Computed values

Compound & Symmetry & Functional & Result \\
\hline
K4CdBi2 & R-3m & r²SCAN+rVV10 & unit cell volume (hexagonal axes) 962.6 Å³; number of atoms in the cell 21 \\
Cs$_4$MgS$_3$ & P$\bar{1}$, triclinic & r²SCAN+rVV10 & unit cell volume (Z = 2) 546.9 Å³ \\
B32 LiAl & - & PBE & unit cell volume (Z = 8) 258.0 Å³ \\
Y$_2$N & R$\bar{3}$m, rhombohedral & rVV10 & unit cell volume (hexagonal axes) 381.7 Å³; number of formula units Z 6 \\
Fe$_7$Ga$_4$Al$_{20}$ & Pm$\bar{3}$, cubic & r2SCAN & unit cell volume (31 atoms) 431.5 Å³ \\
BaCuBiSe$_3$ & P2$_1$/m, monoclinic & r2SCAN & unit cell volume 339.5 Å³; number of formula units Z 2; volume per atom 28.29 Å³ \\
ordered K$_{0.25}$Na$_{0.75}$O$_2$ & C2/m, monoclinic & r²SCANh & unit cell volume (24 atoms) 339.6 Å³; volume per atom 14.15 Å³ \\
HfSn3O8 & P2 & SevenNet-0 (machine-learned potential) & unit cell volume (Z = 1) 148.6 Å³; volume per atom 12.39 Å³ \\
rhombohedral double perovskite Ba$_2$BiTaO$_6$ & - & PET-OMAD-S (machine-learned potential) & unit cell volume (hexagonal axes, 30 atoms) 467.1 Å³ \\
Mo32O47 & C2 & r²SCAN+U & unit cell volume (158 atoms) 1915 Å³ \\
half-Heusler TiIrAs & F$\bar{4}$3m, cubic & MS1 & unit cell volume (Z = 4) 204.1 Å³; volume per atom 17.01 Å³ \\
BaRh2Ge4S6 & Pbca & r2SCAN & unit cell volume (52 atoms) 1042 Å³ \\
Cd$_3$SeTe$_2$ & P6$_3$mc, hexagonal & PBEsol & unit cell volume (Z = 2) 385.3 Å³ \\
BaAuAs & P63/mmc & PET-OMAD-S (machine-learned potential) & unit cell volume (Z = 2) 160.1 Å³ \\
TiZrSn$_2$Sb$_2$ & P4mm, tetragonal & PBEsol & unit cell volume 133.6 Å³; number of formula units Z 1 \\
CuMgNi$_3$O$_5$ & C2, monoclinic & r2SCAN & unit cell volume 368.4 Å³; number of formula units Z 4 \\
Ni$_2$O$_3$ & R$\bar{3}$c, rhombohedral & PBE & unit cell volume (hexagonal axes) 274.3 Å³; number of atoms in the cell 30 \\
Sr$_2$Ag$_3$Al & Cm, monoclinic & PBEsol & unit cell volume (Z = 2) 292.3 Å³ \\
Ag$_3$Cu$_2$NiAl$_2$ & Amm2, orthorhombic & PET-OMat-S (machine-learned potential) & unit cell volume 233.8 Å³; number of atoms in the cell 16 \\
Cu2CdSnO4 & P-3m1 & LDA & unit cell volume 112.0 Å³; number of formula units Z 1; volume per atom 14.01 Å³ \\
Mo$_2$CoS$_4$ & C2/m, monoclinic & PBE & unit cell volume 213.2 Å³; number of atoms in the cell 14 \\
CsGaO$_2$ & Fd$\bar{3}$m, cubic & r2SCAN & unit cell volume 594.6 Å³; number of formula units Z 8 \\
Co2AlSi & P21 & PET-OMat-S (machine-learned potential) & unit cell volume 91.23 Å³; number of formula units Z 2 \\
Ba$_2$Ag$_4$InSi$_3$ & P$\bar{4}$m2, tetragonal & HSE06 & unit cell volume (10 atoms) 231.8 Å³; volume per atom 23.18 Å³ \\
ordered Hf$_{0.5}$Zr$_{0.5}$O$_2$ & I4$_1$/a, tetragonal & PBEsol & unit cell volume (24 atoms) 262.7 Å³ \\
PtPd$_2$Ge$_4$ & R$\bar{3}$m, rhombohedral & r²SCAN+rVV10 & unit cell volume (hexagonal axes, Z = 3) 363.3 Å³ \\
orthorhombic Ag2 Be1 Ge1 Se4 & #42 & MACE-MPA-0 (machine-learned potential) & unit cell volume 756.9 Å³; number of atoms in the cell 32 \\
ε-Bi$_2$O$_3$ & Pccn, orthorhombic & r2SCAN & unit cell volume (Z = 4) 363.6 Å³ \\
InRhS$_3$ & R3m, rhombohedral & optB88-vdW & unit cell volume (hexagonal axes, 15 atoms) 319.8 Å³ \\
Hf$_2$TiO$_6$ & C2/m, monoclinic & r2SCAN & unit cell volume 472.7 Å³; number of atoms in the cell 36 \\
RaAc$_2$ZnS$_5$ & I4/mcm, tetragonal & r²SCAN+rVV10 & unit cell volume 934.2 Å³; number of atoms in the cell 36; volume per atom 25.95 Å³ \\
ordered CdS$_{0.5}$Se$_{0.5}$ & P3m1, trigonal & PBE+D3(BJ) & unit cell volume (4 atoms) 109.0 Å³ \\